First-principles data

tetragonal Zn5Rh4Ni (#123) | r2SCAN | principal component of the electric field gradient at the nickel site: -2.20 ×10²¹ V/m² | Ni-site field-gradient asymmetry parameter: 0.00 | magnitude of e²qQ/h at the Ni site: 8.62 MHz | highest nuclear quadrupole resonance frequency of nickel: 4.31 MHz